crystal, symmetry, system, theory, remark, result
Zr-Zn-Al compound Zr2ZnAl, Pmmm, -, GAM, -, ΔEf -0.3 eV per atom
Ti-Mo-In compound TiMo2In, P4/nmm, -, DFT (r2SCAN), the magnetic order is undecided, magnetization M 0.0 μB per atom
Sc-W-Ru compound Sc2WRu3, Cmmm, -, DFT (r2SCAN), -, "intraband plasma frequency 4.06 eV; rms Fermi velocity ⟨v_F²⟩^(1/2) 6.23 ×10⁵ m/s; ρλ 19.4 ×10⁻¹⁶ Ω m²; ωp,min 3.03 eV; ħω_p (max) 4.65 eV; product of resistivity and electron mean free path along the most favourable axis 14.6 ×10⁻¹⁶ Ω m²"
TiV2C2 (titanium vanadium carbide), R-3m, -, DFT (r2SCAN), -, ΔEf -0.7 eV per atom
Na3LiCoTeO6, C2, -, r2SCAN+U, -, Co-projected spin moment magnitude from a calculation with spin-orbit coupling 2.62 Bohr magnetons; net μ_spin (SOC) 3.00 μB per formula unit
Zn2Te3O7(TeO3), Pnma, -, DFT (r2SCAN), -, closest Te–O contact distance 1.88 Å; closest Zn–O contact distance 2.04 Å
Ti2Ni2PdPtAl2, P-4m2, -, DFT (r2SCAN), -, 3d-projected electron count per Ti site in the occupied bands 2.8; occupied Ti 3d band center relative to the Fermi level -2.67 eV; 3d-projected electron count per Ni site in the occupied bands 8.9; occupied Ni 3d band center relative to the Fermi level -2.06 eV; 4d-projected electron count per Pd site in the occupied bands 9.2; occupied Pd 4d band center relative to the Fermi level -4.37 eV
BaAlSi (barium aluminum silicide), P4/nmm, -, rev-vdW-DF2, -, ΔEf -0.4 eV per atom
W-Pt-Ag compound WPt4Ag3, I4/mmm, -, PET-OMat-S (machine-learned potential), -, modulus of rigidity (Hill average) 59.13 GPa; modulus of elasticity (Hill average) 159.0 GPa; c11 228.5 GPa; c12 146.2 GPa; c13 140.8 GPa; c33 221.2 GPa
ThNF (thorium nitride fluoride), R-3m, C on the N site, r2SCAN with HSE06 band edges, -, (-/0) CTL above the VBM 0.87 eV; (-/0) CTL below the CBM 2.42 eV
Rb3At2Br, Immm, -, hybrid DFT (HSE06), -, calculated direct gap Eg^dir 4.07 eV; calculated band-gap energy (incl. SOC) 3.24 eV; calculated lowest direct energy gap with spin–orbit effects 3.24 eV
La-Fe-Al compound LaFe2Al5, Immm, -, DFT (r2SCAN), -, closest Fe–Al contact distance 2.35 Å; closest La–Fe contact distance 3.20 Å
Be2GeO4, I-42d, "bands: hse06, direction: fastest, kelvin: 300, field: 100, length: 50, alpha: 0.27", "ensemble Monte Carlo (on r2SCAN's valleys corrected by HSE06, with an input set by hand)", with an input chosen by hand, electron ⟨v⟩ over the first 50 nm travelled at F = 100 kV/cm 0.95 10⁷ cm/s; electron drift mobility in the field direction from Monte Carlo simulation 190 cm2/V·s
AgZnVO4 (silver zinc vanadium oxide), I-4, Si on the vanadium site, hybrid DFT (HSE06), further charges may be stable, (-/0) CTL above the VBM 0.96 eV; (-/0) CTL below the CBM 2.80 eV
Ir-Cr-Al compound Ir2CrAl, P4/mmm, -, DFT (r2SCAN), -, imaginary part of the interband dielectric function at 0.5 eV 41; imaginary part of the interband dielectric function at 0.75 eV 43; imaginary part of the interband dielectric function at 1 eV 30; imaginary part of the interband dielectric function at 1.25 eV 30; imaginary part of the interband dielectric function at 1.5 eV 35; imaginary part of the interband dielectric function at 2 eV 23
C6H8BaN6O8, P-1, -, r2SCAN+rVV10, -, 5p-projected electron count per Ba site in the occupied bands 6.0; occupied Ba 5p band center relative to the valence band maximum -9.67 eV; 2p-projected electron count per C site in the occupied bands 1.8; occupied C 2p band center relative to the valence band maximum -6.33 eV; 2p-projected electron count per O site in the occupied bands 4.8; occupied O 2p band center relative to the valence band maximum -2.80 eV
ZrSn2S2Se4, P3m1, -, rVV10, -, wavenumber of the lowest-lying optical phonon at the Brillouin zone centre (negative if imaginary) 19.91 cm⁻¹
RaCrN3 (radium chromium nitride), P2_1/m, -, DFT (r2SCAN), -, local magnetic moment on Cr 1.17 Bohr magnetons
magnesium metavanadate (001) (C2/m) on a tellurium(10-10) (P3_121) substrate, -, -, r2SCAN+rVV10 with HSE06 band edges, -, VBO (MgV2O6 − Te) -3.26 eV; CBO (MgV2O6 − Te) 0.31 eV
D019 ZrNi3, P6_3/mmc, -, DFT (r2SCAN), without LO-TO splitting, maximum zone-center phonon frequency (no LO-TO splitting) 263 cm⁻¹
Ba2SbTeSe5, Cmc21, "(100) surface, ending in Ba2SbTeSe5 over Ba2SbTeSe5", r2SCAN+rVV10, -, mean in-plane tensile surface stress -0.2 N/m
Th4CHS, Imma, -, DFT (r2SCAN), -, modulus of rigidity 35 GPa; E-modulus 92 GPa
Ag3WO3F3, R3, -, DFT (r2SCAN), signs depend on the cell's orientation, frequency-doubling coefficient d33 -4.41 pm/V; frequency-doubling coefficient d31 4.28 pm/V; frequency-doubling coefficient d22 -3.36 pm/V; frequency-doubling coefficient d11 2.82 pm/V
Sr8BiZr7O24 (strontium bismuth zirconium oxide), P-1, (02-1) surface, DFT (r2SCAN), -, surface formation energy 1.1 J/m2